We ran SevenNet-0 (machine-learned potential) on rhombohedral Al1 N1 Zr2 (R-3m, no. 166) (with the lattice vectors of Zr<sub>2</sub>InN) and found that its minimum optical phonon frequency ω<sub>min</sub> at the Γ point (imaginary modes negative) is 108.0 cm-1. When cubic Al1 Co2 Fe1 (Fm-3m, no. 225) is calculated with SevenNet-0 (machine-learned potential), the minimum optical phonon frequency ω<sub>min</sub> at the Γ point (imaginary modes negative) is 177.9 cm-1. When kotulskite (PdTe) (P63/mmc) (-2.25% uniaxial strain along [0001], other dimensions held) is calculated with PBEsol, the minimum optical phonon frequency ω<sub>min</sub> at the Γ point (imaginary modes negative) is 74.30 cm-1. When monoclinic Ag2 Ba1 S2 Se2 Sn1 (C2, no. 5) ((001) biaxial strain, ε = +2%) is calculated with PBEsol, the minimum optical phonon frequency ω<sub>min</sub> at the Γ point (imaginary modes negative) is 32.95 cm-1.